According to r²SCAN, melt-quenched amorphous W$_{0.7}$B$_{0.3}$ (remark: a learned potential made the glass; this method failed its lab check) has a κ$_{e}$ + κ$_{ph}$ at 300 K of 5.17 W/(m K), an electronic thermal conductivity κ$_{e}$ at T = 300 K of 4.60 W/(m K) and a lattice component of the thermal conductivity at 300 K of 0.57 W/(m K).
According to r²SCAN, melt-quenched amorphous Ca$_{68}$La$_{12}$Ti$_{20}$ (remark: a learned potential made the glass; the alloy has partly unmixed; some cells are partly ordered; this method failed its lab check) has a κ$_{e}$ + κ$_{ph}$ at 300 K of 5.42 W/(m K), an electronic thermal conductivity κ$_{e}$ at T = 300 K of 5.08 W/(m K) and a lattice component of the thermal conductivity at 300 K of 0.35 W/(m K).